Calculated properties

With r2SCAN, we obtain for CuIrO₄ (space group I4₁md, no. 109) an energy above the hull (EAH) of 11 meV/atom, an atomisation energy per atom of 4.48 eV atom⁻¹, a density of states at the Fermi level of 0.24 per eV per atom, a bare electronic specific heat coefficient γ of 3.36 mJ/(mol K²), a density ρ of 8.71 g cm⁻³ and a formation energy per atom including spin-orbit coupling of -0.766 eV atom⁻¹.
Calculations on HfTaV4 (space group F-43m) with r2SCAN yield an energy above the hull (EAH) of 48 meV/atom, an atomisation energy per atom of 5.52 eV atom⁻¹, a density of states at the Fermi level of 1.48 per eV per atom, a bare electronic specific heat coefficient γ of 20.94 mJ/(mol K²), a density ρ of 10.02 g cm⁻³ and a formation energy per atom including spin-orbit coupling of -0.029 eV atom⁻¹.
With r2SCAN, we obtain for Ga2Hf5N3 (space group R-3m) an energy above the hull (EAH) of 49 meV/atom, an atomisation energy per atom of 6.53 eV atom⁻¹, a density of states at the Fermi level of 0.30 per eV per atom, a bare electronic specific heat coefficient γ of 7.0 mJ/(mol K²), a density ρ of 12.22 g cm⁻³ and a formation energy per atom including spin-orbit coupling of -1.342 eV atom⁻¹.
With r2SCAN, we obtain for LaPtCuGa₅ (space group Imm2, no. 44) an energy above the hull (EAH) of 65 meV/atom, an atomisation energy per atom of 4.03 eV atom⁻¹, a density of states at the Fermi level of 0.36 per eV per atom, a bare electronic specific heat coefficient γ of 6.88 mJ/(mol K²), a density ρ of 8.58 g cm⁻³ and a formation energy per atom including spin-orbit coupling of -0.564 eV atom⁻¹.
Calculations on Y₃Mg₃PtCuAg (space group P6̄, no. 174) with r2SCAN yield an energy above the hull (EAH) of 0.0 meV/atom, an atomisation energy per atom of 3.84 eV atom⁻¹, a density of states at the Fermi level of 0.79 per eV per atom, a bare electronic specific heat coefficient γ of 16.83 mJ/(mol K²), a density ρ of 5.90 g cm⁻³ and a formation energy per atom including spin-orbit coupling of -0.514 eV atom⁻¹.
With r2SCAN, we obtain for Au₂In (space group I4/mmm, no. 139) an energy above the hull (EAH) of 11 meV/atom, an atomisation energy per atom of 3.26 eV atom⁻¹, a density of states at the Fermi level of 0.30 per eV per atom, a bare electronic specific heat coefficient γ of 2.13 mJ/(mol K²), a density ρ of 14.5 g cm⁻³ and a formation energy per atom including spin-orbit coupling of -0.174 eV atom⁻¹.
With r2SCAN, we obtain for TiNi₂B₄ (space group Immm, no. 71) an energy above the hull (EAH) of 39 meV/atom, an atomisation energy per atom of 6.12 eV atom⁻¹, a density of states at the Fermi level of 0.38 per eV per atom, a bare electronic specific heat coefficient γ of 6.23 mJ/(mol K²) and a density ρ of 6.04 g cm⁻³.
With r2SCAN, we obtain for MAB phase Mo2AlB2 (space group Cmmm) an energy above the hull (EAH) of 21 meV/atom, an atomisation energy per atom of 5.93 eV atom⁻¹, a density of states at the Fermi level of 0.37 per eV per atom, a bare electronic specific heat coefficient γ of 4.40 mJ/(mol K²) and a density ρ of 7.23 g cm⁻³.